[a calculation of masses (PBEsol's bands fitted to HSE06's, with spin-orbit coupling)] half-Heusler ZnLiSb, carriers: holes: assured Nv*K* for holes (HSE06) = 2, minimum vertical separation between the two highest valence bands near the VBM (HSE06) = 0.00 eV